Calculated properties

V5CdK4O15Cl (space group P4) was studied in r2SCAN, where its calculated dE_g^dir/d ln V equals 1.24 eV and its bulk modulus (K) equals 32.7 GPa.